Computed values

1. Ca2CuAu3 (space group Fmmm, no. 69): r2SCAN ε″ (interband, 0.5 eV) 51, ε″ (interband, 0.75 eV) 13, ε″ (interband, 1 eV) 5.9, ε″ (interband, 1.25 eV) 7.1, ε″ (interband, 1.5 eV) 14, ε″ (interband, 2 eV) 8.6
2. Ca6MgAg (space group I4/mmm, no. 139): r2SCAN ε″ (interband, 0.5 eV) 43, ε″ (interband, 0.75 eV) 22, ε″ (interband, 1 eV) 14, ε″ (interband, 1.25 eV) 14, ε″ (interband, 1.5 eV) 6.9, ε″ (interband, 2 eV) 3.5
3. CuZnIn2 (space group Amm2, no. 38): r2SCAN ε″ (interband, 3 eV) 7.4, ε″ (interband, 5 eV) 2.6
4. ScTaRh2 (space group P4/mmm, no. 123): r2SCAN ε″ (interband, 3 eV) 12, ε″ (interband, 5 eV) 13
5. NiAuZn (space group Cm, no. 8): r2SCAN ε″ (interband, 3 eV) 15, ε″ (interband, 5 eV) 6.5
6. NbPd2Pt3 (space group P21/m): r2SCAN ε″ (interband, 3 eV) 26, ε″ (interband, 5 eV) 6.8
7. LuPd2Si (space group Pnma, no. 62): r2SCAN ε″ (interband, 3 eV) 11, ε″ (interband, 5 eV) 6.8
8. ordered Sr0.5Ca0.5Al (space group Cmcm, no. 63): r2SCAN ε″ (interband, 3 eV) 5.3, ε″ (interband, 5 eV) 4.3